Calculated properties

Formula, Symmetry, System, experiment, Functional, Remark, Result
SrCuScSe2S, Cmcm, -, -, r²SCAN, -, computed bandgap energy 0.97 eV
intermetallic Gd3Tl5, Cmcm, -, -, r²SCAN, -, closest Tl–Tl contact distance 3.11 Å; shortest Gd–Tl bond length 3.12 Å
intermetallic Mg4AuSn, R-3m, -, -, r²SCAN, -, intensity reflection coefficient at 450 nm 45 %; intensity reflection coefficient at 550 nm 34 %; intensity reflection coefficient at 633 nm 48 %; intensity reflection coefficient at 650 nm 53 %
CaB3O5(OH), Pna2_1, -, -, r²SCAN, -, bulk/shear modulus ratio 1.94; longitudinal sound velocity vL 8.05 km/s; transverse sound velocity 4.45 km/s; mean sound speed 4.96 km/s; T_Debye 701 K; amorphous limit of the lattice thermal conductivity 2.1 W/mK
MgAg3, P63/mmc, "(0001) surface, 7.1 Å film", -, AM05, -, N(E) within ~0.2 eV of EF 0.448 states/eV per atom
RbCdAsTe3, Pmn21, -, -, r²SCAN, -, E_f -0.53 eV atom⁻¹
Na2YPaSe4 (sodium yttrium protactinium selenide), P2/m, -, -, r2SCAN+rVV10, -, E_f -1.73 eV atom⁻¹
Pm-3m TiRe(110) on P-4m2 CdZnTe2(100) [zincblende (110)], -, -, -, r2SCAN+rVV10, this method failed a lab check: work of separation, W_sep 2.15 J/m2
Pb2O3, P21/c, "C on O's site, site 4e at 0.06 0.07 0.36", -, r2SCAN with HSE06 band edges, further charges may be stable, charge-state transition level (+3/+4) referenced to the VBM 0.41 eV; charge-state transition level (+3/+4) under the CBM 1.58 eV; charge-state transition level (+2/+3) referenced to the VBM 0.58 eV; charge-state transition level (+2/+3) under the CBM 1.41 eV; charge-state transition level (0/+2) referenced to the VBM 1.15 eV; charge-state transition level (0/+2) under the CBM 0.84 eV
Ba2WO3F4, Cc, "H interstitial (H_i), at the defect's most favorable μ limit", -, r2SCAN with HSE06 band edges, -, charge-state +1 formation energy (EF at the VB maximum) -2.84 eV; charge-state 0 formation energy (EF at the VB maximum) 1.33 eV; charge-state -1 formation energy (EF at the VB maximum) 7.03 eV
CeN, Fm-3m, -, formation enthalpy = -78 kcal/mol (298 K), RPBE, -, E_f -1.34 eV atom⁻¹
Nb6C2ON3, Cm, "(001)-plane biaxial strain: +2.4%, cell clamped out of plane", -, SevenNet-l3i5 (machine-learned potential), -, lowest zone-centre optic mode frequency (negative when imaginary) 125.3 cm-1